According to PBEsol, MgCd2Zn2S5 (Cm) has a unit cell volume of 438.2 Å³ and a number of formula units Z of 2.
At the PBEsol level, CaPb$_2$S$_3$ (I4/mmm) shows a unit-cell volume of 296.4 Å³ and a number of atoms in the cell of 12.
According to r²SCAN, B$_{12}$LiMnSi$_2$ (Pnma) has a conventional cell volume of 565.8 Å³ and a number of atoms in the cell of 64.
According to r²SCAN, monazite O$_4$PTb has a conventional cell volume of 273.6 Å³ and a number of formula units Z of 4.
According to MACE-MPA-0 (machine-learned potential), CoFeNi$_3$ (Cm) has a unit cell volume (Z = 2) of 111.5 Å³.
At the SG4 level, Bi$_2$CdN$_8$P$_2$Zn$_3$ (P1) shows a unit cell volume of 202.2 Å³ and a number of formula units Z of 1.
At the PBEsol level, Nb3Si5C8 (P3m1) shows a unit cell volume (16 atoms) of 187.7 Å³.
At the r²SCAN level, CoHfRuSc (F$\bar{4}$3m) shows a volume of the unit cell (Z = 4) of 254.3 Å³.
At the r²SCAN level, Sr2MgRhO6 (I4/m) shows a volume of the conventional unit cell of 242.6 Å³, a number of atoms in the cell of 20 and a volume per atom of 12.13 Å³.
At the r²SCAN+rVV10 level, FeK$_2$O$_4$Si (I$\bar{4}$) shows a cell volume (16 atoms) of 235.4 Å³.
At the HSE06 level, Cu2Ga2TeS3 (C2) shows a unit cell volume of 334.7 Å³ and a number of formula units Z of 2.
At the r²SCAN level, D022 Al$_3$Mo shows a volume of the conventional unit cell of 119.0 Å³, a number of formula units Z of 2 and a volume per atom of 14.87 Å³.
At the r²SCAN+rVV10 level, CuF$_5$Pd (C2/c) shows a unit cell volume of 345.8 Å³ and a number of formula units Z of 4.
At the r²SCAN level, Li$_3$N (P6$_3$/m) shows a cell volume V of 82.40 Å³ and a number of formula units Z of 2.
At the r²SCAN level, BFeO$_3$ (P$\bar{3}$1c) shows a unit cell volume (20 atoms) of 180.2 Å³.
According to r²SCAN, GeRuSm (P4/nmm) has a cell volume V (6 atoms) of 123.8 Å³ and a volume per atom of 20.64 Å³.